cubic SnBaO$_3$ in Pm$\bar{3}$m was studied in GGA-PBE, where its cell volume equals 73.49 Å³ and its number of formula units Z equals 1. NbN$_2$ (niobium nitride) in P4/mmm was studied in r²SCAN, where its unit cell volume (Z = 5) equals 177.3 Å³ and its volume per atom equals 11.82 Å³.